{"compound": "tetragonal Sc4AlN4 (scandium aluminum nitride)", "space_group": "I4/mmm, no. 139", "method": "DFT (PBEsol)", "crystallographic density Dx [g/cm³]": 4.15, "energy above the lowest-energy combination of other phases [meV atom⁻¹]": 54, "density of states at the Fermi energy [per eV per atom]": 0.18}
{"compound": "tetragonal Ca-Mg-In compound Ca6MgIn", "space_group": "I4/mmm, no. 139", "method": "DFT (r2SCAN)", "ε″ (interband, 0.5 eV)": 67, "ε″ (interband, 0.75 eV)": 36, "ε″ (interband, 1 eV)": 31, "ε″ (interband, 1.25 eV)": 18, "ε″ (interband, 1.5 eV)": 9.1, "ε″ (interband, 2 eV)": 4.3}
{"compound": "Li2SrSe2", "space_group": "P-3m1", "method": "evGW0@PBEsol", "calculated energy gap [eV]": 4.5}
{"compound": "orthorhombic HoSCl", "space_group": "Pmmn, no. 59", "method": "r2SCAN+rVV10", "mh* (∥ b) [mₑ]": 0.22, "hole effective mass along the a axis [mₑ]": 1.2}